## Ta4NbGe3 [I4/mcm]
r²SCAN results
mean E_vac for a set of vacancies: 1.71 eV

## Y₄Ni₃Ge [Pmm2, #25]
r²SCAN results
mean E_vac for a set of vacancies: 1.62 eV

## Zr₂W₃Si₄ [Pnma, #62]
r²SCAN results
mean E_vac for a set of vacancies: 1.11 eV

## BaPd₂Zn₉ [I4₁/amd, #141]
r²SCAN results
mean E_vac for a set of vacancies: 0.90 eV

## Mn₂VAl [Fm-3m, #225]
r²SCAN results
mean E_vac for a set of vacancies: 1.96 eV

## Ta3AlSi5 [C2]
r²SCAN results
mean E_vac for a set of vacancies: 2.60 eV

## ScMnAl₄ [I4/mmm, #139]
r²SCAN results
mean E_vac for a set of vacancies: 1.42 eV

## Sr₃CuZn₃ [C2/m, #12]
r²SCAN results
mean E_vac for a set of vacancies: 0.79 eV

## Fe₂Co₃Ge [P-3m1, #164]
r²SCAN results
mean E_vac for a set of vacancies: 1.14 eV

## Fe3Co7 [C2/m]
r2SCAN+rVV10 results
mean E_vac for a set of vacancies: 1.88 eV